First-principles data

BaLiPO₄ in P6₃ was studied in DFT (r2SCAN), where its electron effective mass m* equals 0.59 m_e.
Within DFT (r2SCAN), Rb2TaNbO6 in Amm2 is found to have an electron effective mass m* of 0.51 m_e.
Within DFT (r2SCAN), PtPdK₂O₄ in Amm2 is found to have an electron effective mass m* of 26.00 m_e.
Ba2V3F12 in P-1 was studied in r²SCAN+U, where its electron effective mass m* equals 34.00 m_e.
W₃CeCs₂O₁₂ in R3̄m was studied in DFT (r2SCAN), where its electron effective mass m* equals 10.00 m_e.
Within DFT (r2SCAN), kesterite-type SnZnCu₂S₄ (at a pressure of 8 GPa) is found to have an electron effective mass m* of 0.15 m_e.
Within r²SCAN+rVV10, C10H13ClN2O4 in P21 is found to have an electron effective mass m* of 11.00 m_e.
Within r²SCAN+rVV10, Na₄P₂Se₆ in Cmce is found to have an electron effective mass m* of 0.45 m_e.
Nb₂MgO₄ in Pbcm was studied in DFT (r2SCAN), where its electron effective mass m* equals 1.10 m_e.
C₁₂H₂₅NO₅ in P1 was studied in r²SCAN+rVV10, where its electron effective mass m* equals 8.70 m_e.
PSeCl in P21/m was studied in r²SCAN+D3(BJ) (remark: doubtful: it relaxed to a cell whose proportions differ from the given one's by over 8%), where its electron effective mass m* equals 0.34 m_e.
IrPdSe₆ in P1̄ was studied in r²SCAN+rVV10, where its electron effective mass m* equals 2.30 m_e.
AlMgLa₃Te₇ in P6₃ was studied in r²SCAN+rVV10, where its electron effective mass m* equals 1.30 m_e.
PbIn₂MgCl₆ in R3 was studied in WC (remark: doubtful), where its electron effective mass m* equals 0.65 m_e.
Within r²SCAN+rVV10, Cs3Nd2ScTe6 in C2/m is found to have an electron effective mass m* of 0.54 m_e.
Al₂Na₂OSe₃ in C2 was studied in DFT (r2SCAN), where its electron effective mass m* equals 0.27 m_e.